Simulation summary

Q: What does r²SCAN give for Th2N2Te (I4/mmm) (at 600 K)?
A: The median velocity of phonons carrying heat along the worst-conducting direction is 1.6 km s⁻¹ and the median lifetime of phonons carrying heat along the worst-conducting direction is 8.9 ps.

Q: What does r²SCAN give for ScCoRu (No. 74)?
A: The E_f is -0.34 eV atom⁻¹.

Q: What does r2SCAN+rVV10 give for BiOI(001) covered by Cr₃Si(100)?
A: The minimum interfacial distance is 2.76 Å.

Task: estimate the GW (G0W0@r2SCAN) result for BaNd₂PtO₅ (No. 127) (remark: 4f levels left out).
Answer: calculated smallest valence-to-conduction band separation at the same k-point 4.21 eV, Z_VBM 0.77, spectral weight of the quasiparticle peak at the CBM 0.83, bandgap calculated with spin–orbit coupling (SOC) 3.92 eV and calculated E_g^dir (with SOC) 4.04 eV

Task: estimate the r²SCAN result for La₂MgSiO₆ (No. 148).
Answer: electron band mass 0.95 m_0

Q: What does r²SCAN give for Ti2CoCu (P4/mmm)?
A: The wavelength of the reflectance dip is 610 nm and the reflectivity at the dip is 44 %.

Q: What does r²SCAN give for MgRh₆Ir (No. 225)?
A: The EFG V_zz (Mg) is 0.00 ×10²¹ V/m², the EFG V_zz (Rh) is 3.63 ×10²¹ V/m², the asymmetry parameter of the electric field gradient at Rh is 0.74 and the EFG V_zz (Ir) is 0.00 ×10²¹ V/m².

Task: estimate the PET-OMat-S (machine-learned potential) result for rocksaline MgMoN₂ (-2% [0001] uniaxial strain).
Answer: strain energy 5.770 meV/atom and longitudinal stress in uniaxial tension (+) or compression (−) -9.827 GPa

Q: What does r²SCAN give for Mn₃Rh (No. 139) (remark: metallic, and in good metals electrons carry most of the heat)?
A: The K/μ is 1.66, the longitudinal wave velocity is 5.25 km s⁻¹, the transverse speed of sound is 3.03 km s⁻¹, the average speed of sound is 3.37 km s⁻¹, the Debye temperature is 415 K and the κ_L,min is 1.1 W/m-K.

Task: estimate the r²SCAN result for PbMgCd₂F₈ (No. 10).
Answer: energy separation ΔE to the next valence band 1.28 eV

Q: What does r²SCAN give for VAu₅ (No. 65)?
A: The mass density is 16.64 g/cm^3, the decomposition energy ΔE_d (compound minus competing phases) is 39 meV/atom, the cohesion energy is 3.68 eV atom⁻¹ and the Fermi-level density of states is 0.36 per eV per atom.

Q: What does r2SCAN+rVV10 give for Mg₂NF(001) covered by CuAu₃(100)?
A: The minimum interfacial distance is 2.05 Å and the interface dipole is 1.46 eV.

Task: estimate the rSCAN result for SnZrO₃ (No. 99) (+1% [110] uniaxial strain).
Answer: reciprocal of the direction-averaged inverse hole effective mass 0.551 m_0

Q: What does r2SCAN+rVV10 give for SrLa₃Sb₄Te₄ (No. 99)?
A: The total magnetic moment per atom is 0.00 μB/atom.

Q: What does MACE-MPA-0 (machine-learned potential) give for SnGe₃SSe₃ (No. 107) (remark: without LO-TO splitting)?
A: The highest-frequency Γ mode without LO–TO splitting is 194 cm^-1.

Q: What does r²SCAN give for ZnHfO3 (R3c) (+0.75% uniaxial strain along [1-100])?
A: The strain energy is 0.456 meV/atom and the longitudinal stress in uniaxial tension (+) or compression (−) is 1.687 GPa.

Q: What does r2SCAN+rVV10 give for amorphous Si68Ca32 oxynitride with 54% N (remark: a learned potential made the glass)?
A: The minimum thermal conductivity at 300 K (Cahill-Pohl model) is 1.3 W/m-K, the glass-limit thermal conductivity from Cahill's formula for T ≫ Θ_D is 1.6 W/m-K, the v_L is 7.46 km s⁻¹ and the transverse acoustic velocity is 4.15 km s⁻¹.

Q: What does HSE give for AgCuHgSnS₄ (No. 82)?
A: The calculated E_g (direct) is 0.835 eV and the reciprocal of the direction-averaged inverse hole effective mass is 0.317 m_0.

Task: estimate the r2SCAN+rVV10 result for C₈H₆N₂S₃ (No. 14).
Answer: volume per atom 11.6 Å^3/atom

Q: What does r²SCAN give for KFeS₂ (No. 15)?
A: The single-crystal elastic constant C11 is 30.4 GPa, the single-crystal elastic constant C12 is 12.7 GPa, the single-crystal elastic constant C13 is 15.4 GPa, the single-crystal elastic constant C22 is 31.7 GPa, the single-crystal elastic constant C23 is 7.8 GPa and the single-crystal elastic constant C33 is 67.2 GPa.

Task: estimate the DD-RSH-CAM result for Y on the Ba site in BaLa₂PtO₅ (No. 127).
Answer: charge-state transition level (+/-) referenced to the VBM 3.74 eV and charge-state transition level (+/-) under the CBM 0.85 eV

Task: estimate the rVV10 result for Ti₂Ge (No. 139).
Answer: average DOS within approximately ±0.2 eV of the Fermi level 0.741 states/eV per atom and average v_F 2.165 10⁵ m/s

Task: estimate the r²SCAN result for V3MnGa2C2 (P3m1).
Answer: volume per atom 11.7 Å^3/atom

Q: What does r2SCAN+rVV10 give for Li₂HgPuCl₈ (No. 10)?
A: The 300 K effective density of valence-band states N_V is 1.7e+20 cm^-3, the splitting between the top valence band and the next same-spin band is 0.16 eV and the energy separation between the spin-up and spin-down valence-band maxima is 0.22 eV.

Task: estimate the r²SCAN result for BaGa₂O₄ (No. 4).
Answer: ε(0) 10.6

Q: What does LDA give for a neutral Mo antisite on the Si site (next to 1 Mo, 5 Si and 4 Zr) in Zr₂MoSi₆ (No. 21) (36-site supercell, all Δμ = 0 relative to the elemental phases) (remark: doubtful: it includes the strain energy of another functional's geometry)?
A: The defect formation energy is 2.39 eV.

Task: estimate the r²SCAN result for Nb4AuIn (Cmmm).
Answer: single-crystal elastic constant C44 51.7 GPa, single-crystal elastic constant C55 62.6 GPa and single-crystal elastic constant C66 74.8 GPa

Task: estimate the r²SCAN result for Pt3AlO6 (R3m).
Answer: mass density 9.96 g/cm^3, decomposition energy ΔE_d (compound minus competing phases) 216 meV/atom, cohesion energy 4.82 eV atom⁻¹ and Fermi-level density of states 0.08 per eV per atom

Q: What does GGA-PBEsol give for Ca4MgTe4S (Immm)?
A: The polycrystalline transverse sound velocity is 2.550 km s⁻¹ and the Debye temperature from elastic constants is 275.8 K.

Task: estimate the r²SCAN result for SrAlB₃O₇ (No. 67).
Answer: RMS atomic displacement (Sr, a axis, 298 K) 0.068 Å, RMS atomic displacement (Sr, b axis, 298 K) 0.066 Å, r.m.s. amplitude of thermal vibration of Sr along the c-axis at T = 298 K 0.075 Å, RMS atomic displacement (Al, a axis, 298 K) 0.066 Å, RMS atomic displacement (Al, b axis, 298 K) 0.052 Å and r.m.s. amplitude of thermal vibration of Al along the c-axis at T = 298 K 0.053 Å

Task: estimate the r²SCAN result for CoRhAs₆ (No. 12).
Answer: number of electrons in occupied 3d states per Co atom 7.9, centroid of the occupied Co 3d PDOS (E_F = 0) -2.56 eV, number of electrons in occupied 4d states per Rh atom 8.2, centroid of the occupied Rh 4d PDOS (E_F = 0) -3.71 eV, number of electrons in occupied 4s states per As atom 1.7 and centroid of the occupied As 4s PDOS (E_F = 0) -11.64 eV

Task: estimate the r²SCAN result for Cu₆AuGa₂ (No. 71).
Answer: real dielectric function ε_1(633 nm) -17 and imaginary part of the dielectric function at 633 nm 11